| Crystal | Space group | Theory | Result |
|---|---|---|---|
| Au₃TeI | P2₁/m | HSE06 hybrid DFT | theoretical lowest direct bandgap 0.65 eV |
| MoO₃·2H₂O | P1 | HSE06 hybrid DFT | theoretical Eg 3.57 eV |